First-principles data

Task: estimate the HSEsol result for Ti₃Ru (Immm, orthorhombic).
Answer: volume of the conventional unit cell 121.6 Å³ and number of atoms in the cell 8

Task: estimate the r2SCAN result for V₂Ni₃Ir₄ (C2/m, monoclinic).
Answer: volume of the conventional unit cell (Z = 2) 229.5 Å³

Q: What does PBE give for Hg₇S₅Se₂ (R3m, rhombohedral)?
A: The volume of the conventional unit cell (hexagonal axes, Z = 3) is 1188 Å³ and the volume per atom is 28.29 Å³.

Q: What does HSE06 give for SrAuSb (P63/mmc)?
A: The volume of the conventional unit cell is 169.6 Å³ and the number of atoms in the cell is 6.